DFT results

Compound & Symmetry & Case & Method & (+/0) level relative to the valence band maximum [eV] & (+/0) level's depth below the conduction band minimum [eV] \\
\hline
AgHg2GaS4 & I-42m & Si_Ga defect & HSE & 1.19 & 0.00 \\